Simulation summary

Compound; Space group; Theory; Result
Al₂CNOSc; R3̄m; r2SCAN; "one-dimensional r.m.s. amplitude of vibration of scandium atoms at 298 K 0.068 angstrom; one-dimensional r.m.s. amplitude of vibration of aluminum atoms at 298 K 0.058 angstrom; one-dimensional r.m.s. amplitude of vibration of carbon atoms at 298 K 0.063 angstrom; one-dimensional r.m.s. amplitude of vibration of oxygen atoms at 298 K 0.068 angstrom; one-dimensional r.m.s. amplitude of vibration of nitrogen atoms at 298 K 0.061 angstrom"
hcp Hf; P63/mmc; r2SCAN; one-dimensional r.m.s. amplitude of vibration of hafnium atoms at 298 K 0.072 angstrom
LiNbO₆U; P2₁/c; r2SCAN; "one-dimensional r.m.s. amplitude of vibration of lithium atoms at 298 K 0.142 angstrom; one-dimensional r.m.s. amplitude of vibration of uranium atoms at 298 K 0.063 angstrom; one-dimensional r.m.s. amplitude of vibration of niobium atoms at 298 K 0.067 angstrom; one-dimensional r.m.s. amplitude of vibration of oxygen atoms at 298 K 0.097 angstrom"
Ho₆MnTe₂; P6̄2m; r²SCAN+rVV10; "one-dimensional r.m.s. amplitude of vibration of holmium atoms at 298 K 0.090 angstrom; one-dimensional r.m.s. amplitude of vibration of manganese atoms at 298 K 0.104 angstrom; one-dimensional r.m.s. amplitude of vibration of tellurium atoms at 298 K 0.089 angstrom"
MnP-type MoAs; Pnma; r2SCAN; "one-dimensional r.m.s. amplitude of vibration of molybdenum atoms at 298 K 0.063 angstrom; one-dimensional r.m.s. amplitude of vibration of arsenic atoms at 298 K 0.065 angstrom"
sodium metasilicate; Cmc2₁; r2SCAN; "one-dimensional r.m.s. amplitude of vibration of sodium atoms at 298 K 0.108 angstrom; one-dimensional r.m.s. amplitude of vibration of silicon atoms at 298 K 0.074 angstrom; one-dimensional r.m.s. amplitude of vibration of oxygen atoms at 298 K 0.098 angstrom"
Ga₃La₃O₁₂Y₂; Ia3̄d; r2SCAN; "one-dimensional r.m.s. amplitude of vibration of lanthanum atoms at 298 K 0.070 angstrom; one-dimensional r.m.s. amplitude of vibration of yttrium atoms at 298 K 0.068 angstrom; one-dimensional r.m.s. amplitude of vibration of gallium atoms at 298 K 0.067 angstrom; one-dimensional r.m.s. amplitude of vibration of oxygen atoms at 298 K 0.080 angstrom"
Zr5Sb3As; P63/mcm; r2SCAN; "one-dimensional r.m.s. amplitude of vibration of zirconium atoms at 298 K 0.076 angstrom; one-dimensional r.m.s. amplitude of vibration of antimony atoms at 298 K 0.073 angstrom; one-dimensional r.m.s. amplitude of vibration of arsenic atoms at 298 K 0.076 angstrom"
Al₈Fe₄Zr; I4/mmm; r2SCAN; "one-dimensional r.m.s. amplitude of vibration of zirconium atoms at 298 K 0.071 angstrom; one-dimensional r.m.s. amplitude of vibration of iron atoms at 298 K 0.061 angstrom; one-dimensional r.m.s. amplitude of vibration of aluminum atoms at 298 K 0.073 angstrom"
spinel Co3Se4; Fd-3m; r2SCAN; "one-dimensional r.m.s. amplitude of vibration of cobalt atoms at 298 K 0.073 angstrom; one-dimensional r.m.s. amplitude of vibration of selenium atoms at 298 K 0.073 angstrom"
KPt2Se3; R-3m; r²SCAN+rVV10; "one-dimensional r.m.s. amplitude of vibration of potassium atoms at 298 K 0.163 angstrom; one-dimensional r.m.s. amplitude of vibration of platinum atoms at 298 K 0.105 angstrom; one-dimensional r.m.s. amplitude of vibration of selenium atoms at 298 K 0.114 angstrom"
F₆NiPt; R3̄; r²SCAN+U; "one-dimensional r.m.s. amplitude of vibration of nickel atoms at 298 K 0.082 angstrom; one-dimensional r.m.s. amplitude of vibration of platinum atoms at 298 K 0.074 angstrom; one-dimensional r.m.s. amplitude of vibration of fluorine atoms at 298 K 0.106 angstrom"
Tl2Mn3Cl8; C2/m; r²SCAN+U+rVV10; "one-dimensional r.m.s. amplitude of vibration of thallium atoms at 298 K 0.182 angstrom; one-dimensional r.m.s. amplitude of vibration of manganese atoms at 298 K 0.148 angstrom; one-dimensional r.m.s. amplitude of vibration of chlorine atoms at 298 K 0.160 angstrom"
FLiNaNiO₄P; P2₁/c; r²SCAN+U; "one-dimensional r.m.s. amplitude of vibration of sodium atoms at 298 K 0.120 angstrom; one-dimensional r.m.s. amplitude of vibration of lithium atoms at 298 K 0.114 angstrom; one-dimensional r.m.s. amplitude of vibration of nickel atoms at 298 K 0.072 angstrom; one-dimensional r.m.s. amplitude of vibration of phosphorus atoms at 298 K 0.067 angstrom; one-dimensional r.m.s. amplitude of vibration of oxygen atoms at 298 K 0.096 angstrom; one-dimensional r.m.s. amplitude of vibration of fluorine atoms at 298 K 0.093 angstrom"
HO₅STm; P2₁/c; r2SCAN; "one-dimensional r.m.s. amplitude of vibration of thulium atoms at 298 K 0.073 angstrom; one-dimensional r.m.s. amplitude of vibration of hydrogen atoms at 298 K 0.155 angstrom; one-dimensional r.m.s. amplitude of vibration of sulfur atoms at 298 K 0.070 angstrom; one-dimensional r.m.s. amplitude of vibration of oxygen atoms at 298 K 0.096 angstrom"
AgGaSnSe4; I-4; r²SCAN+rVV10; "one-dimensional r.m.s. amplitude of vibration of silver atoms at 298 K 0.162 angstrom; one-dimensional r.m.s. amplitude of vibration of gallium atoms at 298 K 0.123 angstrom; one-dimensional r.m.s. amplitude of vibration of tin atoms at 298 K 0.111 angstrom; one-dimensional r.m.s. amplitude of vibration of selenium atoms at 298 K 0.123 angstrom"
Ca2CuO2Br2; I4/mmm; r²SCAN+rVV10; "one-dimensional r.m.s. amplitude of vibration of calcium atoms at 298 K 0.096 angstrom; one-dimensional r.m.s. amplitude of vibration of copper atoms at 298 K 0.079 angstrom; one-dimensional r.m.s. amplitude of vibration of oxygen atoms at 298 K 0.097 angstrom; one-dimensional r.m.s. amplitude of vibration of bromine atoms at 298 K 0.108 angstrom"
AsFeNTh; P4/nmm; r2SCAN; "one-dimensional r.m.s. amplitude of vibration of iron atoms at 298 K 0.094 angstrom; one-dimensional r.m.s. amplitude of vibration of arsenic atoms at 298 K 0.090 angstrom"
NiPbY; Pnma; r2SCAN; "one-dimensional r.m.s. amplitude of vibration of yttrium atoms at 298 K 0.094 angstrom; one-dimensional r.m.s. amplitude of vibration of nickel atoms at 298 K 0.106 angstrom; one-dimensional r.m.s. amplitude of vibration of lead atoms at 298 K 0.087 angstrom"
wurtzite-stannite copper cadmium germanium selenide; -; r2SCAN; "one-dimensional r.m.s. amplitude of vibration of copper atoms at 298 K 0.136 angstrom; one-dimensional r.m.s. amplitude of vibration of cadmium atoms at 298 K 0.132 angstrom; one-dimensional r.m.s. amplitude of vibration of germanium atoms at 298 K 0.097 angstrom; one-dimensional r.m.s. amplitude of vibration of selenium atoms at 298 K 0.106 angstrom"
Mg2OSe; Pmmn; r2SCAN; "one-dimensional r.m.s. amplitude of vibration of magnesium atoms at 298 K 0.090 angstrom; one-dimensional r.m.s. amplitude of vibration of oxygen atoms at 298 K 0.074 angstrom; one-dimensional r.m.s. amplitude of vibration of selenium atoms at 298 K 0.081 angstrom"
BaMnSnF6; P3; r²SCAN+U; "one-dimensional r.m.s. amplitude of vibration of barium atoms at 298 K 0.107 angstrom; one-dimensional r.m.s. amplitude of vibration of manganese atoms at 298 K 0.111 angstrom; one-dimensional r.m.s. amplitude of vibration of tin atoms at 298 K 0.110 angstrom; one-dimensional r.m.s. amplitude of vibration of fluorine atoms at 298 K 0.139 angstrom"
strontium selenate; P2₁/c; r2SCAN; "one-dimensional r.m.s. amplitude of vibration of strontium atoms at 298 K 0.095 angstrom; one-dimensional r.m.s. amplitude of vibration of selenium atoms at 298 K 0.084 angstrom; one-dimensional r.m.s. amplitude of vibration of oxygen atoms at 298 K 0.121 angstrom"
Co₂Mn; P3̄m1; r2SCAN; "one-dimensional r.m.s. amplitude of vibration of manganese atoms at 298 K 0.065 angstrom; one-dimensional r.m.s. amplitude of vibration of cobalt atoms at 298 K 0.066 angstrom"
Ba₂Hf₇O₁₆; R3̄; r2SCAN; "one-dimensional r.m.s. amplitude of vibration of barium atoms at 298 K 0.068 angstrom; one-dimensional r.m.s. amplitude of vibration of hafnium atoms at 298 K 0.056 angstrom; one-dimensional r.m.s. amplitude of vibration of oxygen atoms at 298 K 0.073 angstrom"
calcium metagermanate garnet; -; r2SCAN; "one-dimensional r.m.s. amplitude of vibration of calcium atoms at 298 K 0.078 angstrom; one-dimensional r.m.s. amplitude of vibration of germanium atoms at 298 K 0.061 angstrom; one-dimensional r.m.s. amplitude of vibration of oxygen atoms at 298 K 0.078 angstrom"
Ti4Ge3Si; P21/m; r2SCAN; "one-dimensional r.m.s. amplitude of vibration of titanium atoms at 298 K 0.068 angstrom; one-dimensional r.m.s. amplitude of vibration of germanium atoms at 298 K 0.067 angstrom; one-dimensional r.m.s. amplitude of vibration of silicon atoms at 298 K 0.068 angstrom"
Cd4TeSeS2; I-42m; r²SCAN+rVV10; "one-dimensional r.m.s. amplitude of vibration of cadmium atoms at 298 K 0.144 angstrom; one-dimensional r.m.s. amplitude of vibration of tellurium atoms at 298 K 0.128 angstrom; one-dimensional r.m.s. amplitude of vibration of selenium atoms at 298 K 0.127 angstrom; one-dimensional r.m.s. amplitude of vibration of sulfur atoms at 298 K 0.124 angstrom"
ordered CuIn₀.₅Ga₀.₅S₂; I4̄2m; r2SCAN; "one-dimensional r.m.s. amplitude of vibration of copper atoms at 298 K 0.125 angstrom; one-dimensional r.m.s. amplitude of vibration of indium atoms at 298 K 0.099 angstrom; one-dimensional r.m.s. amplitude of vibration of gallium atoms at 298 K 0.092 angstrom; one-dimensional r.m.s. amplitude of vibration of sulfur atoms at 298 K 0.093 angstrom"
CaVSi2O6; C2/c; r²SCAN+U; "one-dimensional r.m.s. amplitude of vibration of calcium atoms at 298 K 0.086 angstrom; one-dimensional r.m.s. amplitude of vibration of vanadium atoms at 298 K 0.064 angstrom; one-dimensional r.m.s. amplitude of vibration of silicon atoms at 298 K 0.062 angstrom; one-dimensional r.m.s. amplitude of vibration of oxygen atoms at 298 K 0.080 angstrom"
α-copper indium diselenide; -; r2SCAN; "one-dimensional r.m.s. amplitude of vibration of copper atoms at 298 K 0.137 angstrom; one-dimensional r.m.s. amplitude of vibration of indium atoms at 298 K 0.111 angstrom; one-dimensional r.m.s. amplitude of vibration of selenium atoms at 298 K 0.105 angstrom"
TiPt8; I4/mmm; r2SCAN; "one-dimensional r.m.s. amplitude of vibration of titanium atoms at 298 K 0.070 angstrom; one-dimensional r.m.s. amplitude of vibration of platinum atoms at 298 K 0.064 angstrom"